Calculations on monoclinic ordered Ga2Se0.5S2.5 (Cm, no. 8) with r²SCAN+D3(BJ) yield an average volume per atom of 20.5 Å³/atom.

With r²SCAN, we obtain for monoclinic ScPd4Cu (C2/m, no. 12) a heat of formation of -0.54 eV atom⁻¹.

With r²SCAN+U, we obtain for triclinic MgFeF4 (P-1, no. 2) an elastic constant C24 of -20.5 GPa, an elastic constant C25 of -1.3 GPa, an elastic constant C26 of -8.7 GPa, an elastic constant C34 of -11.7 GPa, an elastic constant C35 of 3.9 GPa and an elastic constant C36 of -13.4 GPa.

With r²SCAN+U+rVV10, we obtain for monoclinic Na2TlCrCl8 (P2/m, no. 10) a calculated smallest valence-to-conduction band separation at the same k-point of 1.86 eV and a calculated SOC-corrected band gap of 1.54 eV.

With TASK, we obtain for cubic Cs3AgBr4 (Pm-3m, no. 221) (remark: doubtful) a hole effective mass (harmonic mean over directions) of 1.776 m_0.

Calculations on marcasite-type NiAs2 ((001) in-plane biaxial strain of +0.75%) with r²SCAN yield a largest Ni–ligand distance in the first coordination shell of 2.389 Å and a strain perpendicular to the (001) plane of -0.783 %.

Calculations on tetragonal Ba2Sr2BiSbO (I4mm, no. 107) with r²SCAN+rVV10 yield an avg. Bader vol. (Ba) of 31.0 Å^3, an avg. Bader vol. (Sr) of 19.4 Å^3, an avg. Bader vol. (Bi) of 58.0 Å^3, an avg. Bader vol. (Sb) of 56.0 Å^3 and an avg. Bader vol. (O) of 17.8 Å^3.

Calculations on holes in rhombohedral K2Pt(IO3)6 (R-3, no. 148) with HSE06 with spin–orbit coupling (remark: The holes are so heavy that they may hop rather than move in bands, which the calculation assumes) yield a peak relaxation-time-normalized power factor at 300 K of 4.3 ×10¹⁰ W/(m K² s), a peak relaxation-time-normalized power factor at 600 K of 3.7 ×10¹⁰ W/(m K² s) and a peak relaxation-time-normalized power factor at 900 K of 3.3 ×10¹⁰ W/(m K² s).

Calculations on Tl3Cd2SnF9 (P-3m1) with r²SCAN yield an electric field gradient Vzz at Cd of 1.69 ×10²¹ V/m², a Cd-site field-gradient asymmetry parameter of 0.00, an electric field gradient Vzz at Sn of -4.19 ×10²¹ V/m² and a Sn-site field-gradient asymmetry parameter of 0.00.

With r²SCAN, we obtain for a (111)-oriented surface of cubic Ru2NbIn (Fm-3m, no. 225) (outermost layer half a layer of Ru, subsurface In) a workfunction of 4.48 eV.

With r²SCAN, we obtain for orthorhombic Zr2NiSi3 (Fmmm, no. 69) an avg. Bader vol. (Zr) of 14.1 Å^3, an avg. Bader vol. (Ni) of 16.0 Å^3 and an avg. Bader vol. (Si) of 16.9 Å^3.

With BEEF-vdW, we obtain for hexagonal Ru9Ni (P-6m2, no. 187) a heat of formation of 0.03 eV atom⁻¹.

Calculations on rhombohedral Pb2ScPaS6 (R3, no. 146) with r²SCAN+rVV10 yield an E(VB) − E(VB−1) of 0.18 eV.

Calculations on orthorhombic CoBiSb (Pmn2_1, no. 31) with r²SCAN yield an imaginary part of the interband dielectric function at 0.5 eV of 12, an imaginary part of the interband dielectric function at 0.75 eV of 15, an imaginary part of the interband dielectric function at 1 eV of 21, an imaginary part of the interband dielectric function at 1.25 eV of 24, an imaginary part of the interband dielectric function at 1.5 eV of 25 and an imaginary part of the interband dielectric function at 2 eV of 29.

Calculations on tetragonal Cu2BeSiSe4 (I-42m, no. 121) with r²SCAN with spin–orbit coupling yield a spin-orbit-induced spin splitting in the valence band of 0.00 meV, a conduction-band spin splitting Δc of 0.00 meV and a spin-splitting coefficient α for conduction electrons of 0.09 eV Å.

Calculations on trigonal FeInIrO6 (P-31c, no. 163) with HSE yield a high-frequency dielectric constant of 9.88, a RI of 3.14, a n_max − n_min of 0.014, a sub-gap reflectivity R of 0.268 and an αel of 18.0 Å³ per formula unit.